Simulation summary

CsK2AgO (P4/mmm, #123)
functional: r2SCAN+rVV10 shifted to the HSE06 gap
calculated onset energy in excess of the band gap E_g: 0.50 eV
photon energy hν at the 10 per micron onset of direct absorption: 2.83 eV
coefficient of direct absorption for 589 nm light: 6.6 per μm
ideal PCE at 0.5 μm absorber thickness (direct transitions only): 21.3 %

La3Ir2Pt2Si4 (Immm, #71)
functional: DFT-r2SCAN
shortest Si–Si distance: 2.42 angstrom
shortest Ir–Si distance: 2.43 angstrom
shortest Pt–Si distance: 2.46 angstrom
shortest La–Pt distance: 3.18 angstrom
shortest La–Si distance: 3.19 angstrom